Computed values

formula & space group & system & measured & theory & remark & result \\
\hline
Mg$_{2}$SiO$_{4}$ & P-42$_{1}$m, tetragonal & - & Mg2SiO4 (Pnma): bulk modulus 127.3 GPa (298 K, isothermal) & r2SCAN & - & bulk modulus B 91 GPa \\
Mg$_{2}$Ga$_{2}$Te$_{5}$ & P-3m1, trigonal & - & - & r²SCAN+rVV10 & - & ω$_{max}$ 272 cm^-1; average phonon frequency ⟨ω⟩ 133 cm^-1; Debye temperature from the first moment of the phonon density of states 256 K; widest phononic band gap 12 cm^-1; phonon zero-point energy E$_{ZP}$ 24.8 meV per atom; mass-specific isochoric heat capacity at 298 K 0.260 J g⁻¹ K⁻¹ \\
ZnGa$_{3}$ON$_{3}$ & P1, triclinic & - & - & r2SCAN & - & bulk modulus divided by modulus of rigidity 1.99; longitudinal sound velocity 6.99 km s⁻¹; v$_{t}$ 3.83 km s⁻¹; Debye velocity 4.27 km s⁻¹; θ$_{D}$ 563 K; κ$_{min}$ 1.6 W/mK \\
CaAgGe$_{2}$O$_{6}$ & C2/c, monoclinic & - & - & r2SCAN & - & net magnetic moment μ 0.00 μB/atom \\
Ba$_{2}$LaAu$_{6}$ & P6/mmm, hexagonal & - & - & r2SCAN & - & hyperbolic spectral bandwidth Δ(ħω) 0.00 eV; mean imaginary part of the interband dielectric function from 800 to 2500 nm 19 \\
Lu$_{6}$Ge$_{4}$O$_{17}$ & P2/c, monoclinic & missing O atom ($\mathrm{v_{O}}$), at (0, 0.53, 0.25) on a 2e lattice site & - & r²SCAN with HSE06 band edges & further charges may be stable & (2+/0) charge transition level above the VBM 2.04 eV; (2+/0) charge transition level below the CBM 3.34 eV \\
ZrSn$_{2}$S$_{2}$Se$_{4}$ & C2/m, monoclinic & - & - & rev-vdW-DF2 & - & Voigt–Reuss–Hill shear modulus 16.68 GPa; aggregate Young's modulus Y (VRH) 42.55 GPa; Hill-averaged Poisson ratio 0.276 \\
ordered RuSe$_{0.5}$S$_{1.5}$ & P2$_{1}$, monoclinic & holes & - & r²SCAN with spin–orbit coupling & The undoped crystal's own electrons and holes change the coefficient by 10 μV/K or more up to 10¹⁸ per cm³ at 600 K and up to 10²⁰ at 900 K, and the second set's often at heavier doping and lower temperature too. Those values, of which some even have their sign reversed, hang on the gap, and on giving electrons and holes the same relaxation time. r2SCAN usually makes a gap too narrow. HSE06 gives these bands a gap of 1.45 eV & Seebeck coefficient at 900 K and a carrier concentration of 1e+18 cm⁻³ -278 uV/K; Seebeck coefficient at 900 K and a carrier concentration of 1e+19 cm⁻³ 68 uV/K; Seebeck coefficient at 900 K and a carrier concentration of 1e+20 cm⁻³ 475 uV/K; Seebeck coefficient at 900 K and a carrier concentration of 1e+21 cm⁻³ 294 uV/K \\
Ag3Zn & Fm-3m & on the lattice of Li3Zn & - & rMGGAC & - & D(E) averaged from about 0.2 eV below to about 0.2 eV above E$_{F}$ 0.267 states/eV per atom; average band velocity magnitude at E$_{F}$ 13.84 10⁵ m/s \\
cubic GeTe & - & - & - & HSE06 with spin–orbit coupling & - & intrinsic S at 300 K 219 uV/K; intrinsic S at 600 K 132 uV/K; intrinsic S at 900 K 84 uV/K \\
BaCr(AsO$_{4}$)$_{2}$ & C2/m, monoclinic & - & - & r²SCAN+U & without LO-TO splitting & highest-frequency Γ mode without LO–TO splitting 908 cm^-1 \\
Re$_{10}$OsC$_{3}$N$_{2}$ & P-6m2, hexagonal & - & - & r2SCAN & - & G-modulus 249 GPa; tensile modulus 625 GPa \\
sulfoapatite Ba$_{10}$(PO$_{4}$)$_{6}$S & - & holes & - & r²SCAN with spin–orbit coupling & The holes are so heavy that they may hop rather than move in bands, which the calculation assumes & Seebeck coefficient at 600 K and a carrier concentration of 1e+18 cm⁻³ 738 uV/K; Seebeck coefficient at 600 K and a carrier concentration of 1e+19 cm⁻³ 540 uV/K; Seebeck coefficient at 600 K and a carrier concentration of 1e+20 cm⁻³ 340 uV/K; Seebeck coefficient at 600 K and a carrier concentration of 1e+21 cm⁻³ 129 uV/K \\
PON & I212121 & holes & - & r²SCAN with spin–orbit coupling & - & Seebeck coefficient at 600 K and a carrier concentration of 1e+18 cm⁻³ 688 uV/K; Seebeck coefficient at 600 K and a carrier concentration of 1e+19 cm⁻³ 490 uV/K; Seebeck coefficient at 600 K and a carrier concentration of 1e+20 cm⁻³ 296 uV/K; Seebeck coefficient at 600 K and a carrier concentration of 1e+21 cm⁻³ 127 uV/K \\
CaPt$_{2}$Cu$_{3}$ & P6/mmm, hexagonal & - & - & r2SCAN & - & hyperbolic spectral bandwidth Δ(ħω) 0.00 eV; mean imaginary part of the interband dielectric function from 800 to 2500 nm 32 \\
SrRuGe & P4/nmm, tetragonal & - & - & r²SCAN+rVV10 & - & occupation n_4d per Ru atom 7.7; mean energy of the filled ruthenium 4d states measured from the Fermi level -2.12 eV; occupation n_4s per Ge atom 1.5; mean energy of the filled germanium 4s states measured from the Fermi level -8.97 eV; occupation n_4p per Ge atom 3.2; mean energy of the filled germanium 4p states measured from the Fermi level -3.02 eV \\
Rb$_{2}$TbTmTe$_{4}$ & P2/m, monoclinic & - & - & r²SCAN+rVV10 & 4f levels left out & E_above_hull 0.0 meV per atom; crystal density 5.77 g/cc \\
IrNiCuAl & F-43m & - & - & HISS & - & elastic constant C$_{44}$ 128.5 GPa; Hill-averaged Poisson ratio 0.337 \\
Cd$_{2}$Al$_{2}$SiGeO$_{8}$F$_{2}$ & C2, monoclinic & -2.4% strain along the [010] axis, no transverse cell relaxation & - & BEEF-vdW & - & theoretical lowest direct band-gap energy E$_{dir}$ 3.053 eV \\
Zr$_{4}$RuRh$_{3}$ & I4/mmm, tetragonal & - & - & r2SCAN & - & unscreened free-carrier plasma energy ħω_p 5.35 eV; minimum unscreened plasma energy over polarizations 5.23 eV; lowest-energy plasmon 11.49 eV; plasmonic FOM (−Re ε/Im ε) at 633 nm 0.09; α$_{s}$ (opaque sample) 41 %; visible light transmittance of a 10 nm film 34 % \\
Ba$_{2}$PdSi & Amm2, orthorhombic & - & - & r2SCAN & - & occupation n_5p per Ba atom 6.0; mean energy of the filled barium 5p states measured from the Fermi level -14.16 eV; occupation n_4d per Pd atom 9.5; mean energy of the filled palladium 4d states measured from the Fermi level -3.05 eV; occupation n_3p per Si atom 3.8; mean energy of the filled silicon 3p states measured from the Fermi level -1.71 eV \\
monoclinic PdBi$_{2}$ & - & - & - & PBEsol with spin–orbit coupling & - & Tc with μ* = 0.10 1.0 K; Tc with μ* = 0.16 0.32 K \\
Sr3Mg7Pt4 & C2/m & - & - & r2SCAN & - & average volume of strontium atoms by Bader partitioning 19.6 Å^3; average volume of magnesium atoms by Bader partitioning 9.9 Å^3; average volume of platinum atoms by Bader partitioning 47.9 Å^3 \\
Eu & Im-3m, cubic & - & - & LDA & - & unit cell dimension a 4.108 Å \\